First-principles data

Formula & Space group & System & Theory & Result \\
\hline
tetragonal CdSb$_2$ & No. 98 & n-type carriers & HSE06+SOC & Seebeck coefficient at 600 K and a carrier concentration of 1e+18 cm⁻³ -286 uV/K; Seebeck coefficient at 600 K and a carrier concentration of 1e+19 cm⁻³ -193 uV/K; Seebeck coefficient at 600 K and a carrier concentration of 1e+20 cm⁻³ -75 uV/K \\
orthorhombic Ba$_3$ThSe$_7$ & No. 44 & p-type transport & HSE06+SOC & Seebeck coefficient at 600 K and a carrier concentration of 1e+18 cm⁻³ 680 uV/K; Seebeck coefficient at 600 K and a carrier concentration of 1e+19 cm⁻³ 482 uV/K; Seebeck coefficient at 600 K and a carrier concentration of 1e+20 cm⁻³ 289 uV/K; Seebeck coefficient at 600 K and a carrier concentration of 1e+21 cm⁻³ 113 uV/K \\